r²SCAN+D3(BJ) predicts that C6H6BrN in P21/m has a unit cell volume (28 atoms) of 307.3 Å³. DFT-r2SCAN predicts that Sc₂BaO₄ in Pnma has a unit cell volume of 374.4 Å³ and a number of formula units Z of 4. PET-OMat-S (machine-learned potential) predicts that ordered Cd₀.₂Hg₀.₈Se in I4̄m2 has a unit cell volume (20 atoms) of 612.8 Å³ and a volume per atom of 30.64 Å³. DFT-r2SCAN gives CuCoGe in P4/nmm a unit cell volume (Z = 2) of 77.04 Å³ and a volume per atom of 12.84 Å³. r²SCAN+rVV10 gives AgAsS₂ in R3̄ a unit cell volume (hexagonal axes, 72 atoms) of 1529 Å³. DFT (LDA) predicts that SnHfSe₄ in P3̄m1 has a unit cell volume (Z = 1) of 144.1 Å³. DFT-PBEsol gives TiLa₂SnO₆ in P2₁/c a unit cell volume (20 atoms) of 281.6 Å³ and a volume per atom of 14.08 Å³. DFT (LDA) gives In6O in R-3m a unit cell volume (hexagonal axes, 42 atoms) of 1241 Å³. AM05 predicts that SnPb₂SeTe₂ in C2 has a unit cell volume (12 atoms) of 374.4 Å³. PET-OMat-S (machine-learned potential) predicts that Ni₂Fe₃ in C2/m has a unit cell volume (Z = 2) of 113.6 Å³ and a volume per atom of 11.36 Å³. r²SCAN+rVV10 gives Cd₃Au₂ in P3̄m1 a unit cell volume of 104.0 Å³ and a number of atoms in the cell of 5. DFT-r2SCAN gives LaMg2GaO5 in P1 a unit cell volume (Z = 8) of 799.2 Å³. DFT-PBEsol gives Ba2ZrPbO6 in P4/mmm a unit cell volume of 151.3 Å³ and a number of atoms in the cell of 10. PBEsol+U predicts that DyOCl in P4/nmm has a unit cell volume (Z = 2) of 98.53 Å³ and a volume per atom of 16.42 Å³. r²SCAN0 predicts that double perovskite LuLiCs₂Cl₆ has a unit cell volume (Z = 4) of 1125 Å³ and a volume per atom of 28.12 Å³. DFT-r2SCAN gives TaNbO2N2 in P21 a unit cell volume of 128.4 Å³ and a number of formula units Z of 2. DFT-PBEsol gives RhYP in I4₁md a unit cell volume of 216.5 Å³ and a number of formula units Z of 4. optB86b-vdW predicts that GaCsCl₄ in I4₁/a has a unit cell volume of 797.8 Å³ and a number of atoms in the cell of 24. DFT-HSE06 gives ScY₂N₃ in P3̄m1 a unit cell volume (Z = 1) of 80.70 Å³. DFT-PBEsol gives LaLi₂S₃ in P3̄m1 a unit cell volume of 118.8 Å³ and a number of atoms in the cell of 6. DFT-r2SCAN gives AgLi₃Ba₄As₄ in Imm2 a unit cell volume (24 atoms) of 658.7 Å³. TPSS gives Bi₂Tl in P6/mmm a unit cell volume of 95.19 Å³, a number of formula units Z of 1 and a volume per atom of 31.73 Å³. PET-OMat-S+D3(BJ) (machine-learned potential) predicts that C18H16Cl2N4Pd in P-1 has a unit cell volume (41 atoms) of 430.5 Å³. DFT-PBEsol gives ZrTi2MoN4 in R3m a unit cell volume (hexagonal axes, 24 atoms) of 241.1 Å³ and a volume per atom of 10.05 Å³.